[r²SCAN+D3(BJ)] SeTeZr (space group P21/m, no. 11): cell volume V (6 atoms) = 172.5 Å³
[r2SCAN] Ga6Mg5O14 (space group P-1, no. 2): unit cell volume (50 atoms) = 499.5 Å³
[r2SCAN] U5C2OS2 (space group R3m): volume of the unit cell (hexagonal axes, 30 atoms) = 536.7 Å³, volume per atom = 17.89 Å³
[r2SCAN] BiO2Rb (space group C2/c, no. 15): conventional cell volume (Z = 4) = 344.6 Å³, volume per atom = 21.54 Å³
[MS1] HfLa2MgO6 (space group C2/m, no. 12): volume of the conventional unit cell (Z = 2) = 262.2 Å³
[rev-vdW-DF2] CuInSe2 (space group R-3m, no. 166): volume of the conventional unit cell (hexagonal axes, Z = 3) = 328.3 Å³
[r²SCAN+rVV10] protactinium(V) oxide (space group Ima2, no. 46): unit cell volume = 341.3 Å³, number of formula units Z = 4
[sX-LDA] AlLa3O (space group Pm-3m, no. 221): unit-cell volume = 123.4 Å³, number of atoms in the cell = 5, volume per atom = 24.69 Å³